Calculated properties

Q: What does r2SCAN with HSE06 band edges give for monoclinic AgIn(SO4)2 (No. 12) (remark: only lower bounds)?
A: The E_C − E_F at the n-type dopability limit is 2.14 eV.